Calculations on EuCoZn3 [#221] with SevenNet-l3i5 (machine-learned potential) yield a volume of the unit cell (Z = 1) of 99.21 Å³ and a volume per atom of 19.84 Å³.

With rev-vdW-DF2, we obtain for VMo2TaSe8 [#156] a cell volume V (Z = 1) of 249.9 Å³.

With PET-MAD-S 1.6 (machine-learned potential), we obtain for In4B3P7 [R3m] a volume of the unit cell (hexagonal axes, 42 atoms) of 810.9 Å³.

With optB88-vdW, we obtain for TiCuAg [#194] a unit cell volume (6 atoms) of 91.01 Å³.

Calculations on ZnTl2Se4 [#82] with r²SCAN+D3(BJ) yield a unit cell volume of 387.4 Å³ and a number of formula units Z of 2.

Calculations on TiZnAl [#194] with PBEsol yield a conventional cell volume of 90.50 Å³ and a number of atoms in the cell of 6.

Calculations on BaPbPBr [#25] with r2SCAN yield a unit cell volume (Z = 1) of 178.8 Å³.

With PBEsol, we obtain for LaY4Al2 [R-3m] a unit cell volume (hexagonal axes) of 568.9 Å³ and a number of formula units Z of 3.